First-principles data

compound  symmetry  theory  result
FeNi3  Cmmm  revTPSS  net magnetic moment 4.72 μB per formula unit
Cl6CuSb  R3  r2SCAN+rVV10  magnetic moment 0.00 μB/formula unit